CsRbPtH2 [R3m], H vacancy, site 3a at 0 0 0.83 | DD-RSH-CAM | (0/+) thermodynamic transition level above the valence band edge 2.13 eV | (0/+) thermodynamic transition level below the conduction band edge 2.28 eV | (-/0) thermodynamic transition level above the valence band edge 3.96 eV | (-/0) thermodynamic transition level below the conduction band edge 0.46 eV
Zn5CdSTe2Se3 [Cm] | r2SCAN meta-GGA | hole conductivity effective mass (directional harmonic mean) 0.318 m0 | highest zone-center phonon frequency of the computed cell 297.7 cm⁻¹ | mixing energy relative to CdZn5SSe5 and CdZn5STe5 in the Cm structure 12.91 meV per atom
rhombohedral B6As(10-11) deposited on cubic ZnCr2O4(110) | r2SCAN+rVV10 | work per unit area to separate the interface into two free surfaces 1.47 J/m² | shortest interatomic distance across the interface 1.43 angstrom | interface dipole (ID) 0.507 eV
Ba3AsN [P63/mmc] | r2SCAN+rVV10 | 2p-projected electron count per N site in the occupied bands 4.7 | centre of gravity of the occupied N 2p states with respect to the top of the valence band -1.30 eV
Ga2Pt2Rh [P-3m1] | r2SCAN meta-GGA | 4p-projected electron count per Ga site in the occupied bands 2.1 | barycentre of the filled part of the Ga 4p band referenced to the Fermi energy -4.40 eV
Cu3AsSeS3 [Cm] | r2SCAN meta-GGA | real part ε1 of the complex permittivity for 633 nm light 8.8 | imaginary part of the dielectric constant at a wavelength of 633 nm 6.0
Sn2Cu5Te7 [C2], element: Sn | r2SCAN meta-GGA | maximum isomer shift difference Δδ between ¹¹⁹Sn sites 0.00 mm/s | ¹¹⁹Sn Mössbauer quadrupole splitting ΔEQ 0.59 mm/s
ordered Hg0.5Cd0.25Zn0.25S [I-42m], Hg on the Cd site, in the growth that favours it most | r2SCAN with HSE06 band edges | energy of defect formation with the Fermi level at the gap centre 0.06 eV
LiFeO2 [Pna21] | r2SCAN+U | b-axis hole effective mass 3.4 m0 | hole effective mass along the c axis 3.8 m0 | a-axis hole mass mh,a 4.2 m0
a-La0.9Ti0.1O1.55/4H-SiC stack | r2SCAN meta-GGA (remark: a learned potential made the glass) | insulator density 6.003 g/cm³ | ε_inf (insulator) 4.311
zinc blende boron arsenide, As vacancy paired with B-site Be | HSE06 hybrid DFT (remark: Be_B–v_As(-1) can rearrange into a lower defect; Be_B–v_As can rearrange into a lower defect; v_As(0) can rearrange into a lower defect) | Eb (isolated defects minus complex) for (Be_{B}–V_{As})′ formed from Be_{B}′ + V_{As}^× 1.21 eV
PtRhW [Imm2] | r2SCAN meta-GGA | reflectance at a wavelength of 450 nm 62 % | reflectance at a wavelength of 550 nm 60 % | reflectance at a wavelength of 633 nm 59 % | reflectance at a wavelength of 650 nm 59 %
BiZnBa2P [P21/m] | r2SCAN shifted to the HSE06 gap+SOC | n (E ∥ b, λ = 589 nm) 2.92 | principal refractive index at 589 nm (axis inclined 4° to c) 3.25 | 589 nm index of refraction with vibration direction approximately normal to (100) 3.61
Co3C2O10Se2 [C2/m], at 600 K | r2SCAN+U | phonon frequency at 50% of cumulative κ_lat (grain size 100 nm) 59 cm⁻¹ | phonon frequency at 90% of cumulative κ_lat (grain size 100 nm) 181 cm⁻¹
tungsten trioxide [Pnma], holes | HSE06+SOC | thermoelectric power (TEP) at 600 K with doping of 1e+18 per cubic centimetre 860 μV K⁻¹ | thermoelectric power (TEP) at 600 K with doping of 1e+19 per cubic centimetre 662 μV K⁻¹ | thermoelectric power (TEP) at 600 K with doping of 1e+20 per cubic centimetre 464 μV K⁻¹ | thermoelectric power (TEP) at 600 K with doping of 1e+21 per cubic centimetre 269 μV K⁻¹
IrV2C [P63/mmc] | DFT (PBEsol) | bulk modulus B0 298 GPa
orthorhombic AlTaO4(010) deposited on orthorhombic ScAlN2(110) [wurtzite (10-10)] | r2SCAN+rVV10 | work per unit area to separate the interface into two free surfaces 2.79 J/m² | shortest interatomic distance across the interface 1.79 angstrom | interface dipole (ID) 0.31 eV
NiCa2SbO6 [P21/m] | r2SCAN+U | zz component of the Ni electric-field-gradient tensor in its principal axis system 3.71 ×10²¹ V/m² | (Vxx − Vyy)/Vzz at the Ni site 0.34 | unsigned quadrupole coupling constant (QCC) of Ni 14.5 MHz | highest nuclear quadrupole resonance frequency of nickel 7.41 MHz | zz component of the Sb electric-field-gradient tensor in its principal axis system 10.5 ×10²¹ V/m² | (Vxx − Vyy)/Vzz at the Sb site 0.82
Ag3Pt [P-6m2], Pt-site Pd, 1 in 9 | PET-OMat-S (machine-learned potential) | ΔE_sub -0.01 eV
C3H14FGe2InN2O7 [P-1] | r2SCAN+SOC | valence-band spin splitting 0.00 meV | valence-band spin-splitting strength αv 0.00 eV Å | magnitude of the conduction-band spin splitting 0.00 meV | spin-splitting strength α in the conduction band 0.00 eV Å
Mn7Mg [Im-3m], double counting: fixed, bands: pbesol, kelvin: 600 | PBEsol+DMFT at 600 K with a fixed double counting | minimum of the magnetic-ion character at the VBM and at the CBM (DMFT, 0 if gapless or if the gap is set by a wide band) 0.00 % | DMFT average long-lived local moment per Mn atom 3.53 μ_B
ZnPt3Ni2 [P4/mmm] | r2SCAN meta-GGA | 3d-projected electron count per Ni site in the occupied bands 8.7 | barycentre of the filled part of the Ni 3d band referenced to the Fermi energy -2.03 eV | 5d-projected electron count per Pt site in the occupied bands 9.1 | barycentre of the filled part of the Pt 5d band referenced to the Fermi energy -3.56 eV | 3d-projected electron count per Zn site in the occupied bands 10 | barycentre of the filled part of the Zn 3d band referenced to the Fermi energy -7.42 eV
GdCoGe3 [I4mm] | HISS | V/N 17.2 Å3/atom
AuCu4Pt3 [I4/mmm] | r2SCAN meta-GGA (remark: metallic, and in good metals electrons carry most of the heat) | B/G ratio 3.33 | longitudinal wave velocity 4.22 km s⁻¹ | vt 1.95 km s⁻¹ | mean acoustic wave velocity 2.20 km s⁻¹ | Debye temperature (ΘD) 274 K | minimum lattice contribution to the thermal conductivity 0.79 W m⁻¹ K⁻¹